Computed values

α-quartz beryllium fluoride (P3_121, no. 152)
functional: r2SCAN+U
net magnetic moment: 0.00 μB/formula unit

NaFe10Co12Bi2 (Pmmm)
functional: r²SCAN
remark: the magnetic order is undecided
net magnetic moment: 50.91 μB/formula unit

RbLiBaCaH6 (R3, no. 146)
functional: r²SCAN
net magnetic moment: 0.00 μB/formula unit

Mg7Al22O40 (C2, no. 5)
functional: r²SCAN
net magnetic moment: 0.00 μB/formula unit

Fe3PaO8 (Cmmm, no. 65)
functional: r2SCAN+U
remark: the magnetic order is undecided
net magnetic moment: 3.0 μB/formula unit

Sc4Mg3 (I4/mmm, no. 139)
functional: GGA-PBEsol
remark: the magnetic order is undecided
net magnetic moment: 1.3 μB/formula unit

Ca2CuO2I2 (I4/mmm, no. 139)
functional: r2SCAN+rVV10
net magnetic moment: 0.00 μB/formula unit

Ce3Tl (Pm-3m, no. 221)
functional: GGA-PBE
net magnetic moment: 3.49 μB/formula unit

YCrIn5 (P4/mmm, no. 123)
functional: r²SCAN
net magnetic moment: 3.52 μB/formula unit

BAsO3 (P2_1, no. 4)
functional: r²SCAN
net magnetic moment: 0.00 μB/formula unit

Fe2Ni9Cu (P4/mmm, no. 123)
functional: r²SCAN
net magnetic moment: 11.9 μB/formula unit

cubic perovskite strontium ferrate(IV)
functional: r2SCAN+rVV10
net magnetic moment: 3.90 μB/formula unit

CaGe (Cmcm, no. 63)
functional: r²SCAN
net magnetic moment: 0.00 μB/formula unit

CsPbBr2Cl (Pnma)
functional: GGA-PBEsol
net magnetic moment: 0.00 μB/formula unit

Ca4Al6O13 (I-43m)
functional: r2SCAN+rVV10
net magnetic moment: 0.00 μB/formula unit

NiPt(NH3)4(C2O4)2·4H2O (I222, no. 23)
functional: r2SCAN+U+rVV10
net magnetic moment: 2.00 μB/formula unit